With mBEEF, we obtain for the neutral point defect Cu$_{\mathrm{i}}$ in monoclinic ordered In$_{0.375}$Al$_{0.625}$P$_{0.75}$Sb$_{0.25}$ (#8) (pure-element reservoirs, 48-atom supercell) (remark: doubtful: it includes the strain energy of another functional's geometry) a formation energy E$_f$ of 1.24 eV. With r²SCAN, against HSE06's band edges, we obtain for the point defect Sc$_{\mathrm{Si}}$ in monoclinic KSi$_2$P$_3$ (#15) a donor depth below E$_c$ of 1.02 eV, an acceptor level above the VBM of 0.66 eV and a distance of the deepest charge transition level from the closer band edge of 0.66 eV. Calculations on Ca4BiAsBr2 (#10) with r²SCAN+rVV10 yield an arsenic 4p occupation number per atom of 5.0, an occupied As 4p band center relative to the valence band maximum of -1.60 eV, a bromine 4p occupation number per atom of 5.7 and an occupied Br 4p band center relative to the valence band maximum of -5.15 eV. Calculations on bixbyite indium sesquioxide with r²SCANh yield a static k value of 10.2. Calculations on the (001) face of monoclinic LiDyP$_4$O$_{12}$ (lithium dysprosium tetraphosphate) (#15) (terminated by a half-occupied layer of O over O, a half-occupied layer of O and P, from the bulk band edges) with DFT-HSE06 (remark: 4f levels left out) yield a surface electron affinity of 2.92 eV. Calculations on the In0.75Al0.25As0.375P0.625/Al0.0625In0.9375P heterojunction, strained to Al0.0625In0.9375P (001) with HSE06 + SOC yield a CBM of Al0.0625In0.9375P relative to In0.75Al0.25As0.375P0.625 of -0.074 eV, a VBM of In0.75Al0.25As0.375P0.625 relative to Al0.0625In0.9375P of 0.115 eV, a calculated energy gap of In$_{0.75}$Al$_{0.25}$As$_{0.375}$P$_{0.625}$ of 1.485 eV and a calculated energy gap of Al0.0625In0.9375P of 1.526 eV. Calculations on hexagonal TcAlC$_2$ (#194) with DFT-r2SCAN yield a shear modulus of 216 GPa and a Young's modulus of elasticity of 523 GPa. Calculations on monoclinic SrLaMnSbO$_6$ (#7) with DFT-HSE06 yield a calculated smallest valence-to-conduction band separation at the same k-point of 3.25 eV. Calculations on orthorhombic V$_2$MnIr$_3$ (#65) with DFT-r2SCAN yield a bare intraband plasma frequency ħω_p of 4.73 eV, a smallest eigenvalue of the unscreened plasma frequency tensor of 3.76 eV, a total solar absorptance of an opaque surface of 37 %, a visible light transmission (VLT) through a 10 nm film of 10 %, a hyperbolic bandwidth of 0.00 eV and a mean ε2 over 800–2500 nm (interband only, no Drude term) of 43. Calculations on the point defect H$_{\mathrm{i}}$ in moganite (silicon dioxide) (at the allowed chemical potentials that minimize its formation energy) with r²SCAN with HSE06 band edges yield a defect formation energy E^f for a mid-gap Fermi level of 1.82 eV. With DFT-r2SCAN, we obtain for orthorhombic Nb$_3$SiC (#63) an electric field gradient (EFG) V$_{zz}$ at silicon nuclei of -0.69 ×10²¹ V/m², an EFG asymmetry (Si) of 0.95, an electric field gradient (EFG) V$_{zz}$ at carbon nuclei of -0.94 ×10²¹ V/m² and an EFG asymmetry (C) of 0.45. Calculations on hexagonal Ag$_6$SnBi (#187) with DFT-r2SCAN yield a mean net atomic charge of Ag from Bader analysis of -0.05 e, a mean net atomic charge of Sn from Bader analysis of 0.20 e and a mean net atomic charge of Bi from Bader analysis of 0.12 e. Calculations on ZrWO$_x$ glass (Zr:W = 71:29) with r²SCAN+rVV10 (remark: a learned potential made the glass) yield a gravimetric density of 5.810 g/cm³, a Young's modulus of elasticity of 92.664 GPa, a mean number of nearest neighbours around a cation of 6.038, a bond length (mean) of 2.061 angstrom and a formation energy per atom (E$_{form}$) of -3.146 eV atom⁻¹. Calculations on monoclinic La$_2$BeSiN (#11) with DFT-r2SCAN yield a reflectivity (450 nm) of 32 %, a reflectivity (550 nm) of 38 %, a reflectivity (633 nm) of 39 % and a reflectivity (650 nm) of 39 %. With DFT-r2SCAN, we obtain for trigonal AcScNpO$_6$ (#163) a valence-band separation E$_{v1}$ − E$_{v2}$ within the VBM spin channel of 0.00 eV and an energy separation between the spin-up and spin-down valence-band maxima of 0.67 eV. Calculations on rhombohedral CdSe (cadmium selenide) (#160) ([1$\bar{1}$00] axis strained uniaxially by -3%) with DFT-PBEsol yield a lowest zone-centre optic mode frequency (negative when imaginary) of 22.99 1/cm. With EAM (force field), we obtain for tetragonal CoNiCu (#129) a lowest zone-centre optic mode frequency (negative when imaginary) of 97.81 1/cm. Calculations on rhombohedral RbReCl$_6$ (#148) (in the unit cell of CsReCl$_6$) with DFT-r2SCAN yield a lowest zone-centre optic mode frequency (negative when imaginary) of 36.13 1/cm. With DFT-r2SCAN, we obtain for BaNiSn3 (I4mm) an average volume per atom of 25.6 A^3/atom. Calculations on cubic CdTe (110) with a tetragonal Y$_2$BiO$_2$ (001) overlayer with r²SCAN+rVV10 (remark: this method failed a lab check: work of separation) yield a W$_{sep}$ of 1.85 J m-2. Calculations on Cr$_3$Ag deposited on a-ZrO$_2$ with r²SCAN with HSE06 band edges (remark: a learned potential made the glass; doubtful) yield a hole barrier height of 3.95 eV. With a dielectric-dependent hybrid + SOC, we obtain for the β-Ga$_{1.75}$In$_{0.25}$O$_3$/β-Ga$_{1.75}$Al$_{0.25}$O$_3$ heterojunction, strained to β-Al$_{0.75}$In$_{0.25}$GaO$_3$ ($\bar{2}$01) a CBM of β-Ga1.75Al0.25O3 relative to β-Ga1.75In0.25O3 of 0.201 eV, a calculated energy gap of β-Ga1.75In0.25O3 of 4.87 eV and a calculated energy gap of β-Ga1.75Al0.25O3 of 5.23 eV. Calculations on monoclinic ScSbSe$_3$ (#11) with r²SCAN+rVV10 yield a ratio of bulk modulus to shear modulus of 1.93, a speed of sound (longitudinal) of 3.32 km/s, a shear wave velocity of 1.84 km/s, a mean sound speed of 2.05 km/s, a Debye temperature of 205 K and a theoretical minimum κ$_L$ of 0.44 W/(m K). Calculations on B3As2N (P3m1) with DFT-PBEsol yield a volumetric mass density of 4.886 g/cm³, a mean nearest-neighbour distance of 1.826 angstrom, an a of 3.163 angstrom, a unit-cell edge length c of 7.700 angstrom and an avg. NN distance at the N site (4 neighbors) of 1.808 angstrom. Calculations on the point defect As$_{\mathrm{Si}}$ in tetragonal CdSiP$_2$ (cadmium silicon phosphide) (#122) with r²SCAN with HSE06 band edges yield a (0/+) thermodynamic transition level above the valence band edge of 1.46 eV, a (0/+) thermodynamic transition level below the conduction band edge of 0.56 eV, a (-/0) thermodynamic transition level above the valence band edge of 1.86 eV and a (-/0) thermodynamic transition level below the conduction band edge of 0.16 eV. Calculations on SnGe3Si6 (I-4m2) (-1% uniaxial strain along [110]) with DFT-r2SCAN yield an a of 3.955 angstrom, a unit-cell edge length c of 28.20 angstrom, a volumetric mass density of 3.804 g/cm³, a mean nearest-neighbour distance of 2.407 angstrom, a minimum first-shell coordination distance d$_{min}$ of Sn of 2.547 angstrom and a longest Sn bond length in the first coordination shell of 2.547 angstrom. With DFT-r2SCAN, we obtain for tetragonal Tm$_2$Os$_3$Ga$_{10}$ (#127) an imaginary dielectric function ε$_2$ (interband only) at 3 eV of 19 and an imaginary dielectric function ε$_2$ (interband only) at 5 eV of 14. Calculations on tetragonal La$_2$YPd$_9$ (#123) with DFT-r2SCAN yield a B$_0$ of 124 GPa. Calculations on an isolated W solute atom in inverse Heusler Fe$_2$CoGe with DFT-r2SCAN (remark: it replaces Ge) yield a dissolution enthalpy under solute-saturated conditions of 0.64 eV, a ΔV of 2.3 Å³ per solute atom and an impurity moment μ$_{imp}$ of -0.4 Bohr magnetons. With r²SCAN + SOC, we obtain for orthorhombic Ba$_5$ZrN$_4$F$_2$ (#38) (remark: The undoped crystal's own electrons and holes change the coefficient by 10 μV/K or more up to 10¹⁸ per cm³ at 900 K, and the second set's often at heavier doping and lower temperature too. Those values hang on the gap, and on giving electrons and holes the same relaxation time. r2SCAN usually makes a gap too narrow. HSE06 gives these bands a gap of 1.81 eV) an a-axis Seebeck coefficient α$_a$ (undoped, T = 900 K) of -496 μV/K, an intrinsic S$_{bb}$(900 K) of -357 μV/K and a c-axis Seebeck coefficient α$_c$ (undoped, T = 900 K) of -52 μV/K. Calculations on monoclinic K$_2$(AsF$_6$)F$_2$ (#12) with DFT-HSE06 yield a calculated smallest valence-to-conduction band separation at the same k-point of 4.36 eV. With r²SCAN + SOC, we obtain for mobile electrons in rhombohedral SrBiO$_3$ (#146) a Seebeck coefficient at 900 K and a carrier concentration of 1e+18 cm⁻³ of -796 μV/K, a Seebeck coefficient at 900 K and a carrier concentration of 1e+19 cm⁻³ of -598 μV/K, a Seebeck coefficient at 900 K and a carrier concentration of 1e+20 cm⁻³ of -399 μV/K and a Seebeck coefficient at 900 K and a carrier concentration of 1e+21 cm⁻³ of -196 μV/K.